| formula | symmetry | system | theory | remark | result | observed |
|---|---|---|---|---|---|---|
| Rb3CuPd2F9 | C2/m | - | r2SCAN | - | density-of-states mass of conduction electrons 3.8 m_e; N_c at room temperature 1.9e+20 cm⁻³; spacing of the two lowest conduction bands in the spin channel of the CBM 0.30 eV; hole effective mass 1.4 m_e; valence-band density-of-states effective mass 2.2 m_e; effective density of states at the valence band edge at room temperature 8.2e+19 cm⁻³ | - |
| YNiF6 | P-1 | - | r²SCAN+U | - | effective hole mass m_h parallel to [1−1−1] 1.5 m_e; hole effective mass at 5° from [11−1] 2.6 m_e | - |
| BaAgScF6 | P-31c | - | r2SCAN | - | 11 component of the elastic stiffness tensor in Voigt notation 73.2 GPa; 12 component of the elastic stiffness tensor in Voigt notation 56.9 GPa; 13 component of the elastic stiffness tensor in Voigt notation 42.6 GPa; 33 component of the elastic stiffness tensor in Voigt notation 48.1 GPa; 44 component of the elastic stiffness tensor in Voigt notation 25.2 GPa; 15 component of the elastic stiffness tensor in Voigt notation 5.8 GPa | - |
| KZnP | P6_3/mmc | start: r²SCAN | G0W0 from r²SCAN | - | minimum direct band gap E_g (G0W0 on r2SCAN) 1.90 eV; offset of the smallest direct gap above the band gap in G0W0 starting from r2SCAN 0.00 eV | - |
| Sn3GeSe4 | R3m | under uniaxial strain of +1% in the [0001] direction, other dimensions fixed | r2SCAN | - | mean NN distance 2.726 Å; shortest Ge nearest-neighbour distance 2.614 Å; longest Ge bond length in the first coordination shell 2.614 Å | - |
| Ca2Fe(BO3)2 | P-1 | - | r²SCAN+U | - | average net Bader charge per Ca atom 1.63 e; average net Bader charge per Fe atom 1.50 e; average net Bader charge per B atom 2.40 e; average net Bader charge per O atom -1.59 e | - |
| LaAl0.25Sc0.75O3/La0.5Y0.5ScO3 on GdScO3(001) | - | - | a dielectric-dependent hybrid with spin–orbit coupling | - | valence-band edge of LaAl0.25Sc0.75O3 above that of La0.5Y0.5ScO3 0.035 eV; calculated band gap of LaAl0.25Sc0.75O3 6.298 eV; calculated band gap of La0.5Y0.5ScO3 6.345 eV | - |
| BeIn2Te4 | I-4 | - | r²SCAN+rVV10 | - | average volume per atom 31.6 Å³/atom | - |
| Si3As4 | P-43m | - | r2SCAN | - | lowest Γ-point phonon frequency excluding acoustic modes (imaginary reported as negative) 102.7 cm^-1; average κ_L at room temperature 20.59 W m⁻¹ K⁻¹; average lattice thermal conductivity of the isotopically pure crystal at room temperature 20.89 W m⁻¹ K⁻¹ | - |
| Pb3SnS4 | P21/m | (010) surface, 4.1 Å film | LDA | doubtful: it includes the strain energy of another functional's geometry | surface energy 0.33 J/m² | - |
| Y3Ru8B6 | Fmmm | - | r2SCAN | - | free-carrier plasma frequency 2.97 eV; square root of the mean-square Fermi velocity 2.67 ×10⁵ m/s; interconnect figure of merit ρλ 16.2 ×10⁻¹⁶ Ω m²; lowest plasma frequency ω_p 2.82 eV; maximum plasma frequency 3.09 eV; ρ × λ (best axis) 14.5 ×10⁻¹⁶ Ω m² | - |
| FrCu3S2 | P-3m1 | - | HSE06 | - | calculated bandgap 2.93 eV | - |
| NbPS | Immm | - | r2SCAN | - | net magnetic moment μ 0.00 μB per atom | - |
| FeV4O12 | P1 | - | r²SCAN+U | - | electric field gradient V_zz at Fe 2.24 ×10²¹ V/m²; EFG asymmetry (Fe) 0.77 | - |
| Li3Y3SnS8 | R-3m | - | r2SCAN | - | average volume per atom 21.5 Å³/atom | - |
| SnSiGe2 | P3m1 | +4.5% strain applied along the [1-100] axis | HSE06 | - | energy difference ΔE with respect to the unstrained lattice 18.59 meV/atom; σ_uniaxial (tensile > 0) 4.835 GPa | - |
| GeSi2C2Sn | P3m1 | - | r2SCAN | doubtful | intraband plasma frequency ω_p (isotropic average) 2.496 eV; free-carrier plasma energy in the ab plane 2.768 eV; intraband plasma energy for polarisation parallel to the c axis 1.837 eV | - |
| Sc3Ag3Au2 | P-62m | - | r2SCAN | - | average volume per atom 19.6 Å³/atom | - |
| CdSiP2 chalcopyrite | - | sodium atom occupying a cadmium lattice site, 1 out of 8 | DD-PBE0 | - | calculated energy separation between the highest filled and lowest empty states 0.000 eV; total magnetization of the cell 0.977 Bohr magnetons; largest single-site spin moment (m_max) 0.088 Bohr magnetons | - |
| betaII-Li3VO4 | - | - | r2SCAN | - | separation between the self-trapped electron level and the bottom of the conduction band 1.97 eV; E_ST (electron) 0.93 eV | - |
| Pt2Mo-type MoNi2 | - | -3% equibiaxial strain in (001) | r²SCAN+rVV10 | - | average volume per atom 11.5 Å³/atom | - |
| Bi3WO7 | C2 | - | r²SCAN+U shifted to the HSE06 gap | - | calculated absorption onset energy minus bandgap 0.14 eV; optical absorption edge at 10 μm⁻¹ (direct transitions only) 2.24 eV; α at 589 nm (direct transitions only) 7.2 per μm; η_max of an ideal 0.5 μm thick solar cell (direct transitions only) 25.1 % | - |
| LiCo2O4 | P2/m | - | r²SCAN+U | without LO-TO splitting | highest Γ-point phonon frequency 639 cm^-1 | - |
| CuPtMo2S6 | C2221 | - | r²SCAN+rVV10 | - | ρ_calc 6.14 g/cm³; energy relative to competing phases 45 meV/atom; cohesive energy per atom 4.78 eV atom⁻¹; DOS at E_F 0.23 per eV per atom | - |
| Sr2Hf7O16 | R-3 | at T = 600 K | r2SCAN | - | frequency at 50% cumulative lattice thermal conductivity for 100 nm grains 70 cm^-1; frequency at 90% cumulative lattice thermal conductivity for 100 nm grains 173 cm^-1 | - |
| rutile-type MnF2 | - | structure optimized with r2SCAN+U | r²SCAN0 | - | calculated direct gap E_g^dir 6.11 eV | band gap = 9.0 eV (rutile) |
| C14H4N4F6 | P-1 | - | HSE06 | - | calculated bandgap 3.38 eV | - |
| KCuMgCl5 | C2/c | - | r²SCAN+U+rVV10 | - | energy above the hull (EAH) 67 meV/atom; ρ_calc 2.59 g/cm³ | - |
| WFeNiIr | I-4m2 | - | r2SCAN | - | EFG asymmetry (W) 0.00; electric field gradient V_zz at Fe 3.61 ×10²¹ V/m²; EFG asymmetry (Fe) 0.00; electric field gradient V_zz at Ni -1.48 ×10²¹ V/m²; EFG asymmetry (Ni) 0.00 | - |
| Hf2TiAlC | P4/mmm | - | r2SCAN | - | unscreened Drude ħω_p 3.09 eV; minimum Drude plasma frequency over polarization directions 3.03 eV; energy of the lowest plasmon mode 17.45 eV; total solar absorptance of an opaque surface 52 %; luminous transmittance of a 10 nm thick film 23 %; spectral width of the hyperbolic regime 0.00 eV | - |
| SrMgF4 | Cmc21 | F vacancy, site 4a at 0 0.47 0.39 | HSE06 | - | E(1+/0) - E_VBM 7.74 eV; E_CBM - E(1+/0) 1.38 eV; E(0/1−) - E_VBM 7.89 eV; E_CBM - E(0/1−) 1.24 eV | - |
| Tl3GaTh2Te6 | C2/m | - | r²SCAN+rVV10 | - | ΔE_f -0.83 eV atom⁻¹ | - |